DFT results

With DFT (PBEsol), we obtain for tetragonal UAg2Si2 (I4/mmm) a total magnetic moment per formula unit of 0.00 μB.

With WC, we obtain for AuRuC2O6 (R-3) (remark: another spin order may be lower) a total magnetic moment per formula unit of 0.79 μB.

Calculations on orthorhombic NaAuO2 (sodium aurate) (Cmcm) with r²SCAN+rVV10 yield a total magnetic moment per formula unit of 0.00 μB.

With r2SCAN meta-GGA, we obtain for monoclinic BaCaSn2Sb4 (Pm) a total magnetic moment per formula unit of 0.00 μB.

With DFT-LDA, we obtain for monoclinic VSeBr (P2_1/m) (remark: another spin order may be lower) a total magnetic moment per formula unit of 2.00 μB.

Calculations on monoclinic AgSi2P3 (Cc) with r2SCAN meta-GGA yield a total magnetic moment per formula unit of 0.00 μB.

With DFT (PBE), we obtain for VSeO5 (Pnma) (remark: another spin order may be lower) a total magnetic moment per formula unit of 1.00 μB.

With HSE06 hybrid DFT, we obtain for CuCdGeSi2As5 (P1) a total magnetic moment per formula unit of 0.00 μB.